Computed values

| Crystal | Space group | Method | Remark | Result |
|---|---|---|---|---|
| KSm(CO3)2 | R-3 | r2SCAN | - | cell volume (hexagonal axes, 30 atoms) 439.2 Å³ |
| cubic AuAg2Cd | Fm-3m, cubic | vdW-DF-cx | - | volume of the conventional unit cell (16 atoms) 280.2 Å³; volume per atom 17.51 Å³ |
| Ba2GaTaO6 | R-3m | r2SCAN | - | conventional cell volume (hexagonal axes) 832.8 Å³; number of formula units Z 6 |
| rhombohedral PbCN2 | R-3m, rhombohedral | LDA | - | volume of the conventional unit cell (hexagonal axes) 192.9 Å³; number of atoms in the cell 12; volume per atom 16.07 Å³ |
| cubic La7Ag | Fm-3m, cubic | r2SCAN | - | volume of the unit cell 1074 Å³; number of formula units Z 4 |
| Mn4Ni3Pd | Im-3m | CHGNet 0.3.0 (machine-learned potential) | - | unit-cell volume 210.0 Å³; number of formula units Z 2 |
| cubic LaZn | Pm-3m, cubic | PET-OMat-S (machine-learned potential) | - | cell volume 53.13 Å³; number of atoms in the cell 2 |
| orthorhombic CuSe3Br | Pmna, orthorhombic | BLYP | it relaxed far from the starting structure | cell volume 629.6 Å³; number of formula units Z 4 |
| orthorhombic MoS5 | Cmcm, orthorhombic | rev-vdW-DF2 | - | unit cell volume (24 atoms) 488.2 Å³; volume per atom 20.34 Å³ |
| BaSrPd2P2 | P-3m1 | MACE-MPA-0 (machine-learned potential) | - | unit cell volume 140.1 Å³; number of atoms in the cell 6; volume per atom 23.36 Å³ |
| monoclinic K2SrAcO4 | P2/m, monoclinic | r2SCAN | - | unit cell volume (Z = 1) 153.5 Å³; volume per atom 19.19 Å³ |
| tetragonal Mg3Lu4Ga | P4/mmm, tetragonal | r²SCAN-L | - | unit-cell volume 192.6 Å³; number of atoms in the cell 8; volume per atom 24.08 Å³ |
| rhombohedral Ag2I3 | R-3c, rhombohedral | PET-MAD-S 1.6 (machine-learned potential) | - | cell volume (hexagonal axes, Z = 6) 969.8 Å³ |
| monoclinic Na2HoScO4 | P2/m, monoclinic | optB86b-vdW | - | volume of the conventional unit cell 101.4 Å³; number of atoms in the cell 8 |
| FeOCl-type ZrNCl | - | vdW-DF-cx | - | cell volume V 120.5 Å³; number of atoms in the cell 6 |
| orthorhombic CsGaSeTe | Fmmm, orthorhombic | PBE | - | conventional cell volume (32 atoms) 1151 Å³ |